[GGA-PBEsol] BaCaCdAsBi (No. 36), (100) surface plane, 4.6 Å film: surface electron affinity (EA) = 2.08 eV
[r²SCAN] Gd3MgO (Pm-3m): d(log moment)/d(log volume) = 0.13, bulk modulus = 66.4 GPa
[r²SCAN] MnRh3Al4 (No. 47): mean atomic volume = 13.4 Å^3/atom
[r²SCAN] Ti4Zn3In (No. 123): heat of formation = -0.27 eV/atom
[r2SCAN+U] BeNiGe2O6 (No. 15): E_above_hull = 66 meV per atom, D_calc = 4.74 g cm⁻³
[r²SCAN] Na2BeSiO4 (No. 14): maximum polar-mode LO frequency ω_LO = 1090 cm⁻¹
[r2SCAN+rVV10 with dielectric-dependent hybrid r2SCAN band edges] Pnma LaGaO3(100) on Pm-3m SrTiO3(110) (remark: this method missed its lab check): valence band offset ΔE_v (positive if lower in SrTiO3) = -0.48 eV, conduction band offset ΔE_c (positive if lower in SrTiO3) = 2.25 eV
[r²SCAN] Ti2Co (No. 140), (100) surface plane, 11.6 Å film: surface formation energy = 2.38 J/m2